graphite (C) (P6$_3$/mmc, No. 194) was studied in LDA (remark: doubtful: the pseudopotential, basis or grid may have caused an error), where its conventional cell volume (4 atoms) equals 33.39 Å³.
CaLu2O4 (R3m) was studied in r2SCAN, where its conventional cell volume (hexagonal axes) equals 287.1 Å³, its number of formula units Z equals 3 and its volume per atom equals 13.67 Å³.
Within PBE, Ta$_3$Nb$_3$C$_4$N$_2$ (C2, No. 5) is found to have a conventional cell volume of 288.5 Å³ and a number of formula units Z of 2.
Mg2Y2ZnAu3 (I4mm) was studied in HSE06, where its conventional cell volume equals 329.0 Å³, its number of formula units Z equals 2 and its volume per atom equals 20.56 Å³.
Within r2SCAN+rVV10, TlHgIBr$_2$ (P2$_1$/m, No. 11) is found to have a conventional cell volume of 353.7 Å³ and a number of formula units Z of 2.
Within SCAN+rVV10, γ'-MoC (P63/mmc) is found to have a conventional cell volume of 82.84 Å³ and a number of formula units Z of 4.
Within PBE, calcite-type GaBO$_3$ is found to have a conventional cell volume (hexagonal axes, 30 atoms) of 267.3 Å³.
Within vdW-DF3-opt2, PdPtAgGa (I4/mmm, No. 139) is found to have a conventional cell volume of 245.1 Å³, a number of formula units Z of 4 and a volume per atom of 15.32 Å³.